Simulation summary

r2SCAN+U run on CsCeMnO3 in Cmcm (remark: not an altermagnet) finished: current spin polarization along the optimal direction = 0.00 %, maximum altermagnetic spin splitting = 0.00 eV, average AM spin splitting = 0.000 eV